First-principles data

compound; space group; method; static refractive index n(0); optical dielectric constant; index of refraction at 589 nm; zero-frequency electronic birefringence Δn(0); Δn(589 nm); Abbe number
I4 In1 Mn1 Tl1; P2_1/m, #11; r²SCAN+U+rVV10 shifted to the HSE06 gap; 2.29; 5.25; 2.45; 0.139; 0.175; 11
I4 Na1 Y1; P2/m, #10; r²SCAN+rVV10 shifted to the HSE06 gap; 2.02; 4.06; 2.10; 0.058; 0.073; 17